First-principles data

Calculations on Ni2ZnAs [P21/c] with r²SCAN yield a width of hyperbolic range of 0.00 eV and a mean interband ε2 from 800 to 2500 nm of 37.
Calculations on Ag3Zn13 [Amm2, no. 38] with r²SCAN yield a theoretical band gap of 0.00 eV.
Calculations on Hf4ZnSn [P4/mmm, no. 123] (superlattice with a 1 + 1 repeat) with GGA-PBEsol yield an elastic Debye temperature of 229.3 K.
Calculations on holes in alpha-MgCl2 [R-3m] with HSE06 with spin–orbit coupling yield a Seebeck coefficient at 300 K (doping 1e+18 per cm³) of 613 μV/K, a Seebeck coefficient at 300 K (doping 1e+19 per cm³) of 415 μV/K, a Seebeck coefficient at 300 K (doping 1e+20 per cm³) of 223 μV/K and a Seebeck coefficient at 300 K (doping 1e+21 per cm³) of 74 μV/K.